formula	space group	functional	unit cell volume [Å³]	number of atoms in the cell
Ti2VRuN4	P-6m2	GGA-PBEsol	73.93	8